DFT results

compound; space group; system; method; result
rhombohedral platinum sulfide PtS2; R-3m, No. 166; bromine-for-sulfur substitution; r2SCAN+rVV10 with HSE06 band edges; "zero-phonon line for hole capture in charge state 0 1.33 eV; Franck–Condon shift for hole capture at charge 0 0.46 eV; mean energy of the phonons coupled to hole capture by a centre of charge 0 25 meV; Huang–Rhys factor (lower bound) for hole capture in the 0 charge state 18.8; classical activation barrier to radiationless hole capture at a centre of charge 0 0.41 eV; luminescence peak if a centre of charge 0 captures a hole radiatively 0.87 eV"
Sc6TcPd5; Cmmm; (100) surface; r²SCAN; surface energy 1.4 J m-2
hexagonal La-Pd-Au compound LaPd3Au2; P6/mmm, No. 191; -; r²SCAN; "plasma energy 3.98 eV; Fermi-surface rms average of vF 5.61 ×10⁵ m/s; resistivity–mean free path product (ρλ) 19.3 ×10⁻¹⁶ Ω m²; ωp,min 3.09 eV; ωp,max 5.34 eV; ρλ product along the best axis 12.3 ×10⁻¹⁶ Ω m²"
PbFCl-type CaHBr; -; for T = 600 K; r2SCAN+rVV10; "frequency below which phonons contribute 50% of κL in 100 nm grains 73 cm-1; frequency below which phonons contribute 90% of κL in 100 nm grains 187 cm-1"